{"compound": "MAB phase Mn2AlB2", "space_group": "Cmmm", "method": "r2SCAN+rVV10", "energy given off on taking up solid Mg [eV per Mg atom]": 0.00, "mass that the first step takes up as Mg [%]": 0.0}